{"compound": "tetragonal zirconium molybdenum nitride (ZrMoN)", "space_group": "P4/nmm", "system": "-1% [110] uniaxial strain", "method": "DFT-HSE06", "D(E) averaged from about 0.2 eV below to about 0.2 eV above EF [states/eV per atom]": 0.316}
{"compound": "tetragonal intermetallic Mn2AlPb", "space_group": "I4mm", "system": "lattice fixed to that of Mn2AlGe", "method": "OFR2", "D(E) averaged from about 0.2 eV below to about 0.2 eV above EF [states/eV per atom]": 0.576, "mean carrier speed at the Fermi energy [10⁵ m/s]": 2.118}
{"compound": "trigonal intermetallic Nb2Ti3Mo4", "space_group": "P-3m1", "method": "TASK", "D(E) averaged from about 0.2 eV below to about 0.2 eV above EF [states/eV per atom]": 0.954}
{"compound": "cubic Si3Sn", "space_group": "Fm-3m", "method": "DFT-PBEsol", "D(E) averaged from about 0.2 eV below to about 0.2 eV above EF [states/eV per atom]": 0.537, "mean carrier speed at the Fermi energy [10⁵ m/s]": 12.85}
{"compound": "hexagonal AsCu2PSr2", "space_group": "P-6m2", "method": "DFT-PBEsol", "D(E) averaged from about 0.2 eV below to about 0.2 eV above EF [states/eV per atom]": 0.131, "G_Hill [GPa]": 46.55, "VRH Young's modulus [GPa]": 114.1, "second-order elastic constant C11 [GPa]": 156.8, "second-order elastic constant C12 [GPa]": 38.99, "second-order elastic constant C13 [GPa]": 39.53}
{"compound": "rhombohedral intermetallic W2NiAl3", "space_group": "R-3m", "method": "WC", "D(E) averaged from about 0.2 eV below to about 0.2 eV above EF [states/eV per atom]": 0.415}
{"compound": "Ta4Ga3Al", "space_group": "Pmm2", "system": "+1% uniaxial strain along [001]", "method": "DFT-r2SCAN", "D(E) averaged from about 0.2 eV below to about 0.2 eV above EF [states/eV per atom]": 0.224, "energy relative to the unstrained structure [meV atom⁻¹]": 1.194, "axial stress under uniaxial loading (tensile positive) [GPa]": 2.282}
{"compound": "orthorhombic intermetallic Hf3Ga3Al2", "space_group": "Pmmm", "method": "mBEEF", "D(E) averaged from about 0.2 eV below to about 0.2 eV above EF [states/eV per atom]": 0.449}